First-principles data

HSE06+SOC gives electrons in Ge3Te2Se (space group Pmmn) a (S²σ/τ)_max at T = 600 K of 140 ×10¹⁰ W/(m K² s). r2SCAN predicts that the (110) Pd3Te2 surface (space group Cmcm, No. 63) (3.7-Å-thick slab) has a γ_surf of 0.74 J/m^2.